First-principles data

r²SCAN+rVV10 predicts that CrTeSe4 [P2/m] (at 300 K) has a frequency below which heat is carried in 100 nm grains (50%) of 61 cm-1 and a frequency below which heat is carried in 100 nm grains (90%) of 125 cm-1.

r2SCAN predicts that Nd₃MnAlS₇ [P6₃, #173] (at 300 K) has a frequency below which heat is carried in 100 nm grains (50%) of 41 cm-1 and a frequency below which heat is carried in 100 nm grains (90%) of 118 cm-1.